Simulation summary

PBE predicts that hexagonal FePd2Sc3Y3 (space group P-62m) has a cell volume of 201.4 Å³ and a number of formula units Z of 1.
r²SCAN+U gives monoclinic titanium(III) borate (TiBO3) (space group C2/c) a volume of the conventional unit cell of 189.8 Å³, a number of formula units Z of 4 and a volume per atom of 9.490 Å³.